DFT results

PBE0 gives hexagonal GdAgGe in P-62m (remark: in its own antiferromagnetic order) a magnetic moment of 0.00 μB/formula unit.

DFT (r2SCAN) predicts that tetragonal BaBeCl4 in I41/a has a magnetic moment of 0.00 μB/formula unit.

r2SCAN+rVV10 gives tetragonal PdGa2Se4 in P42/mnm a magnetic moment of 0.00 μB/formula unit.

hybrid DFT (HSE06) predicts that RbInO2 in R-3m has a total spin moment of 0.00 μB per formula unit.

DFT (r2SCAN) gives rhombohedral Sr3Ag2 in R-3 a net moment of 0.00 μB/formula unit.

DFT (r2SCAN) gives monoclinic SrCu2F6 in C2/c a total magnetic moment of 0.00 μB/formula unit.

r2SCAN+rVV10 predicts that cubic MgRhBi in F-43m has a total spin moment of 0.00 μB per formula unit.

DFT (r2SCAN) gives rhombohedral Ba2PdThO6 in R-3 a total spin moment per formula unit of 0.00 μB.

WC predicts that tetragonal Fe4Co in I4/m has a total magnetization per formula unit of 11.21 μB.

r2SCAN+rVV10 gives orthorhombic Hg4SiSe6 in C222 a net magnetic moment of 0.00 μB per formula unit.

DFT (r2SCAN) predicts that tetragonal RbLiMnO2 in P-4m2 has a magnetic moment of 0.00 μB per formula unit.

DFT (r2SCAN) gives triclinic Nb2ON2F in P-1 a magnetic moment of 0.00 μB per formula unit.

DFT (r2SCAN) gives monoclinic Li6Mg2Mn3O8 in C2 a net moment per formula unit of 0.00 μB.

r2SCAN+U predicts that monoclinic Co2GaF7 in P21/c has a magnetic moment of 0.00 μB per formula unit.

DFT (r2SCAN) predicts that hexagonal CsAgO in P-6m2 has a magnetic moment of 0.00 μB/formula unit.

r2SCAN+U predicts that Sc4Cr2O9 in P-3c1 has a net magnetic moment of 0.00 μB/formula unit.

DFT (PBEsol) predicts that Co7Ir in I4/mmm (remark: another spin order may be lower) has a total magnetic moment per formula unit of 12.97 μB.

DFT (r2SCAN) predicts that tetragonal AuFeI4 in I-4 (remark: not the ground state) has a total spin moment of 5.00 μB/formula unit.

PBEsol+SOC predicts that orthorhombic La3RhO7 in Cmcm has a net magnetic moment of 1.96 μB per formula unit.

DFT (r2SCAN) predicts that monoclinic Ba3SrO3 in C2/m (remark: the magnetic order is undecided) has a total magnetic moment per formula unit of 0.15 μB.

r2SCAN+U predicts that FeScAs2O8 in P2/m has a net magnetic moment of 0.00 μB/formula unit.

r2SCANh predicts that triclinic Li11AuZr4Nb4Te8O48 in P1 has a total magnetic moment of 0.00 μB per formula unit.

DFT (r2SCAN) gives tetragonal Hf2VAuC in P4/mmm a total magnetic moment of 0.00 μB per formula unit.

DFT (r2SCAN) gives monoclinic FeGa8Sn7F40 in C2 (remark: the magnetic order is undecided) a total magnetic moment of 4.00 μB/formula unit.